formula, symmetry, case, theory, remark, result
Rb2VPoSe2, #12, -, r2SCAN+rVV10 shifted to the HSE06 gap, -, "calculated absorption onset relative to the band gap 0.38 eV; optical absorption edge at 10 μm⁻¹ (direct transitions only) 2.42 eV; direct optical absorption coefficient α at λ = 589 nm 2.0 per μm; ideal solar cell efficiency η (thickness L = 0.5 μm, direct absorption) 16.1 %"
high-temperature monoclinic BiPO4, -, absolute temperature 300 K, r2SCAN, -, 50% thermal conductivity accumulation frequency at 100 nm grain size 62 cm-1; 90% thermal conductivity accumulation frequency at 100 nm grain size 336 cm-1
HfMnRh4Zn2, P4/mmm, -, r2SCAN, -, hafnium 5d density of states at the Fermi energy per eV per hafnium atom 0.23; manganese 3d density of states at the Fermi energy per eV per manganese atom 0.36; rhodium 4d density of states at the Fermi energy per eV per rhodium atom 0.61; zinc 3d density of states at the Fermi energy per eV per zinc atom 0.008
CdIn4I6, #128, -, r2SCAN+rVV10 and r2SCAN, -, peak center of the strongest Raman line 64 cm-1; area percentage of the strongest Raman peak 23; Raman scattering efficiency of the most intense mode 1500 ×10⁻⁹ per cm per sr; Raman efficiency (total) 6600 ×10⁻⁹ per cm per sr; ⟨ε∞⟩ 7.64
BaScS2F, #123, -, r2SCAN + SOC, -, thermoelectric power of the undoped crystal at 900 K -243 uV/K
Mg2PdGa8, #123, -, r2SCAN, -, electronic density of states at the Fermi level N(EF) 0.33 per eV per atom
Sr2CdO2Br2, C2/m, -, r2SCAN, -, size of the Br NMR quadrupolar coupling CQ 24.5 MHz; highest nuclear quadrupole resonance frequency of bromine 13.3 MHz
Sr5As2OSe, #36, absolute temperature 600 K, r2SCAN+rVV10, -, third-order anharmonic force in classically sampled thermal configurations as a percent of the harmonic force 26; four-phonon share of heat-carrying phonon scattering in per cent 14; coherence contribution to lattice thermal conductivity in percent 35
NaMgUBr6, #163, -, r2SCAN+U, -, U local moment 2.79 Bohr magnetons
ordered In0.5Ga0.375Al0.125Sb, #6, "neutral Sb vacancy (VSb) (site 2 of 8), 32-atom supercell, referenced to the pure elements", optPBE-vdW, doubtful: it includes the strain energy of another functional's geometry, energy of formation 1.69 eV
Na3I2Br, #71, -, r2SCAN+rVV10, -, cell volume per atom 30.4 Å3/atom
Ti5ReOs4, #166, -, r2SCAN, -, intrinsic resistivity at 300 K 5.1 μΩ-cm
KLiUSe3, #63, -, r2SCAN+rVV10, -, K-site Vzz -0.17 ×10²¹ V/m²; quadrupole asymmetry parameter for potassium 0.70; size of the K NMR quadrupolar coupling CQ 0.250 MHz; highest nuclear quadrupole resonance frequency of potassium 0.135 MHz; Li-site Vzz -0.04 ×10²¹ V/m²; quadrupole asymmetry parameter for lithium 0.72
RbHfZr4O2N4, #187, -, r2SCAN, -, G 107 GPa; modulus of elasticity 271 GPa
"crystalline Nb–HfSiO4 interface, with 2 O/nm² at the interface", -, -, r2SCAN with HSE06 band edges, a learned potential made the glass; doubtful, p-type barrier height 4.622 eV
Cd2As3I, #15, hole-type charge carriers, HSE06 + SOC, -, thermopower at 300 K for a doping level of 1e+18 cm⁻³ 497 uV/K; thermopower at 300 K for a doping level of 1e+19 cm⁻³ 303 uV/K; thermopower at 300 K for a doping level of 1e+20 cm⁻³ 142 uV/K; thermopower at 300 K for a doping level of 1e+21 cm⁻³ 76 uV/K